Computed values

Compound, Symmetry, Case, Functional, "Phonon-limited resistivity at 77 K by Ziman's formula in r2SCAN, with any correction for spin-orbit coupling [μΩ cm]"
hexagonal Sc3Sb2Te, "P6_3/mmc, #194", spin-orbit: if heavy, "the Boltzmann equation for a metal (r2SCAN, scaled by Ziman's formula, with PBEsol's spin-orbit correction)", 3.89
rhombohedral Fe4Co3IrAl5Si3, "R3m, #160", spin-orbit: if heavy, "the Boltzmann equation for a metal (r2SCAN, scaled by Ziman's formula, with PBEsol's spin-orbit correction)", 0.22
YAu8Al4, I4/mmm, -, "the Boltzmann equation for a metal (r2SCAN, scaled by Ziman's formula, with PBEsol's spin-orbit correction)", 8.91
tetragonal BaZnSn3, "I4mm, #107", -, "the Boltzmann equation for a metal (r2SCAN, scaled by Ziman's formula, with PBEsol's spin-orbit correction)", 5.16